- SnHfS4 in P-3m1: rev-vdW-DF2 unit cell volume 136.1 Å³, number of formula units Z 1
- Sn2Ge2RuP4 in P1: r²SCAN cell volume V 181.0 Å³, number of atoms in the cell 9
- Ru3Si in #225: HSE volume of the conventional unit cell (Z = 4) 216.6 Å³
- IrGe in #62: MACE-MPA-0 (machine-learned potential) volume of the unit cell (Z = 4) 127.5 Å³, volume per atom 15.93 Å³